Calculated properties

Compound  Symmetry  Functional  ε∞ (HSE06)
orthorhombic Lu₂W₃O₁₂  -  HSE06, on the structure from r2SCAN  2.64
CoTi2O5  Cmcm  HSE06, on the structure from r2SCAN+U  4.81